formula	space group	method	compression modulus [GPa]
monoclinic Au4 Pd3 Ti2	C2/m, monoclinic	r2SCAN	177